According to the study of a defect in HSE06 (with r2SCAN+rVV10's lattice and size correction), Br on Te's site in ZnBeTe2 [P-4m2] has a HSE06 donor ionization energy of 0.59 eV, a defect acceptor ionization energy EA − EV calculated with HSE06 of 1.91 eV and a distance of the deepest charge transition level from the closer band edge, calculated with HSE06 of 0.59 eV.